Computed values

Au5Cu in Cmmm, no. 65 was studied in PET-OMat-S (machine-learned potential), where its cell volume V (12 atoms) equals 204.0 Å³. Rb2MnSe2 in Ibam, no. 72 was studied in PBE, where its cell volume V (Z = 4) equals 682.5 Å³ and its volume per atom equals 34.12 Å³. Within r²SCAN+rVV10, CuIn5Po8 in P-42m, no. 111 is found to have a cell volume V (14 atoms) of 514.8 Å³. ThTaO3(BO3) in Cmcm was studied in r2SCAN, where its cell volume V equals 476.6 Å³ and its number of atoms in the cell equals 36. Within MACE-MPA-0+D3(BJ) (machine-learned potential), Cs2Na4CuAgO4 in Cmmm is found to have a cell volume V (24 atoms) of 437.2 Å³ and a volume per atom of 18.22 Å³. Within r²SCAN+U, RbCrSnO4 in Pm is found to have a cell volume V (7 atoms) of 109.3 Å³. Within PBE, CsCu3S2 in P-3m1, no. 164 is found to have a cell volume V of 171.8 Å³, a number of atoms in the cell of 6 and a volume per atom of 28.64 Å³. Cr3Ge in Pm-3m, no. 221 was studied in PBE, where its cell volume V equals 49.12 Å³ and its number of atoms in the cell equals 4. Within r2SCAN, BaMg2P2 in Fddd, no. 70 is found to have a cell volume V of 1013 Å³ and a number of formula units Z of 8. VTcF6 in R-3 was studied in r²SCANh, where its cell volume V (hexagonal axes) equals 323.0 Å³ and its number of atoms in the cell equals 24. Lu2SeO5 in Aem2, no. 39 was studied in HSE06+D3(BJ), where its cell volume V equals 862.6 Å³ and its number of atoms in the cell equals 64. Within PET-OMAD-S (machine-learned potential), Pt3Cd7 in Im-3m, no. 229 is found to have a cell volume V of 823.9 Å³ and a number of atoms in the cell of 40. Within r²SCAN+rVV10, ordered CsSn0.5Ge0.5Te2 in P2_1/c, no. 14 is found to have a cell volume V (32 atoms) of 1289 Å³ and a volume per atom of 40.29 Å³. BaSr2PbSb2O in I4mm, no. 107 was studied in SevenNet-0 (machine-learned potential), where its cell volume V (Z = 2) equals 443.6 Å³. GeSi5 in P-3m1, no. 164 was studied in GFN1-xTB (tight binding), where its cell volume V equals 267.4 Å³, its number of atoms in the cell equals 12 and its volume per atom equals 22.29 Å³. Within PBEsol, ZrNbB4 in P6/mmm, no. 191 is found to have a cell volume V (Z = 1) of 57.33 Å³ and a volume per atom of 9.554 Å³.